La2N (space group P63mc)
functional: r2SCAN
unit cell volume (Z = 2): 158.7 Å³

monoclinic barium hafnium bromide BaHfBr6 (space group #12)
functional: r²SCAN+rVV10
unit cell volume (Z = 2): 540.6 Å³

Li2EuGeSeS3 (space group Cm)
functional: r2SCAN
cell volume (Z = 2): 341.3 Å³
volume per atom: 21.33 Å³

monoclinic Fe6ZnGa intermetallic (space group #10)
functional: PBE
volume of the unit cell: 97.48 Å³
number of atoms in the cell: 8